First-principles data

| compound | space group | case | functional | result |
|---|---|---|---|---|
| Ba6 Bi2 N1 P1 | P2_1/c | - | HSE06 | calculated band gap 1.19 eV |
| O6 Pt1 Sb1 Zn1 | P-31c | - | r2SCAN | mean spins with what they induce (Pt) 0.96 μB |
| Ga1 In1 O2 | R32 | - | r2SCAN | formation energy -1.52 eV per atom |
| Hf1 Sb1 Sc1 | I4/mmm | - | r2SCAN+rVV10 | mean energy of a set of vacancies 1.86 eV |
| Mg1 Sc2 Zr4 | Cmmm | - | r2SCAN | field gradient Vzz (Sc) -1.20 ×10²¹ V/m²; field gradient's asymmetry (Sc) 0.88; quadrupole coupling size (Sc) 6.37 MHz; highest NQR line (Sc) 1.25 MHz; field gradient Vzz (Mg) -1.10 ×10²¹ V/m²; field gradient's asymmetry (Mg) 0.00 |
| C24H26Cr | P-1 | - | HSE06 | calculated band gap 2.04 eV |
| Ca1 Cs4 F12 Mg3 | R-3m | at 300 K | r2SCAN | lattice thermal conductivity (a) 1.6 W/(m K); lattice thermal conductivity (b) 1.6 W/(m K); lattice thermal conductivity (c) 2.4 W/(m K) |
| sodium lutetium sulfide | R-3m | - | r2SCAN | vibrational free energy (50 K) 34 meV/atom; vibrational free energy (100 K) 30 meV/atom; vibrational free energy (200 K) 13 meV/atom; vibrational free energy (298 K) -15 meV/atom; vibrational free energy (600 K) -142 meV/atom; vibrational free energy (1000 K) -371 meV/atom |
| cubic double perovskite Ba2ScTaO6 | - | Nd-for-Sc substitution (NdSc), in the growth that favours it most | r2SCAN with HSE06 band edges | formation energy with Fermi level at valence band top (charge 0) 0.93 eV |
| B19 VPt | - | (101) surface plane, top layer V, then Pt | r2SCAN | work function 3.79 eV |
| Li3 Mn1 Se6 U2 | C2/m | - | r2SCAN | largest spin moment within a sphere 4.47 μB |
| Ba2Hf3O8 | C2/m | Ba on Hf's site, site 4h at 0 0.26 0.5 | r2SCAN with HSE06 band edges | emission width at 300 K (electron capture at charge -1) 0.69 eV |